Computed values

r2SCAN+rVV10 gives a C₂F₄(1 0 0) slab (space group P2₁/c, No. 14) a surface energy of 0.12 J/m2.
r2SCAN+rVV10 predicts that the (10-10) surface of BiMg2AlTe2 (space group P3m1) has a surface energy of 0.61 J/m2.
r²SCAN gives the (301) surface of La3CoSi2 (space group Pnma) a surface energy of 0.91 J/m2.
SevenNet-0 (machine-learned potential) predicts that the (0 0 1) surface of Au₅Zn₂ intermetallic (space group C2/c, No. 15) (3.7 Å film) has a surface energy of 0.81 J/m2.
r2SCAN+U gives the (0 1 0) surface of SnWO₄ (tin tungsten oxide) (space group Pnna, No. 52) (remark: may be polar) a surface energy of 1.98 J/m2.
PBEsol gives the (1 1 0) surface of Ni₄Si (nickel silicide) (space group I4/m, No. 87) (15.3 Å film) a surface energy of 2.78 J/m2.
r2SCAN+rVV10 predicts that the (112) surface of AgCuZnGeTe4 (space group I-4) (remark: may be polar) has a surface energy of 0.52 J/m2.
r²SCAN gives the (101̄7) surface of Zr₂Mo₂C₃ (zirconium molybdenum carbide) (space group R3̄m, No. 166) a surface energy of 1.55 J/m2.
r²SCAN gives a Zn₂TiON₂(1 1 0) slab (space group Cmc2₁, No. 36) a surface energy of 1.56 J/m2.
MACE-MPA-0 (machine-learned potential) predicts that the (010) surface of Mg2Zn3S4Se (space group Cm) (7.8 Å film) has a surface energy of 0.44 J/m2.
r²SCAN predicts that the (101̄1) surface of Hf₂Ni₉Ge (hafnium nickel germanide) (space group R3m, No. 160) (no spin) has a surface energy of 2.21 J/m2.
HSE06 gives the (0 0 1) surface of Co₄Ni₅ intermetallic (space group I4/mmm, No. 139) (6.9 Å film) (remark: doubtful: it includes the strain energy of another functional's geometry) a surface energy of 1.56 J/m2.
r²SCAN predicts that a CsCl-type CsF(2 1 1) slab has a surface energy of 0.21 J/m2.
r²SCAN gives the (01-1) surface of MgS2O7 (space group P-1) a surface energy of 0.26 J/m2.
PBEsol predicts that an anti-rutile Ti₂N(0 0 1) slab (7.5 Å film) has a surface energy of 3.01 J/m2.
r2SCAN+rVV10 predicts that the (0001) surface of Sb4S3 (space group R-3m) (ending in Sb over Sb and S) has a surface energy of 0.21 J/m2.
r²SCAN predicts that an aragonite CaCO₃(0 1 1) slab has a surface energy of 0.56 J/m2. When CaCO3 (R-3c) is measured, the surface energy is 0.23 J/m² (single crystal, solid-vapour).
r²SCAN predicts that the (1 1 0) surface of YTaPt₂Sn₂ intermetallic (space group I4̄2d, No. 122) has a surface energy of 1.78 J/m2.
r²SCAN gives a Zr₂GaC MAX phase(0001) slab a surface energy of 2.02 J/m2.
r2SCAN+rVV10 predicts that the (112̄2) surface of Rh₃InBi₂ intermetallic (space group P6₃/mcm, No. 193) has a surface energy of 1.01 J/m2.
r2SCAN+rVV10 gives a TiV₂WSb₄O₂₀(0 1 1) slab (space group P2, No. 3) (remark: perhaps lowered by a distortion) a surface energy of 0.76 J/m2.
EAM (force field) predicts that the (1 0 0) surface of CoPdNi₂ intermetallic (space group I4̄m2, No. 119) (8.9 Å film) has a surface energy of 1.78 J/m2.
r2SCAN+rVV10 predicts that the (101) surface of Cd3TeS2 (space group Cc) has a surface energy of 0.48 J/m2.
r²SCAN gives the (0 0 1) surface of Ho₂Th intermetallic (space group Immm, No. 71) a surface energy of 1.05 J/m2.